r2SCAN run on MAX-phase GaMo₂C finished: L* = 73, redness (a*) = 12, yellowness (b*) = 0.00, CIELAB chroma C* = 12
r2SCAN run on SrCa₁₄Mg intermetallic in P4/mmm finished: L* = 91, redness (a*) = -2, yellowness (b*) = 7, CIELAB chroma C* = 8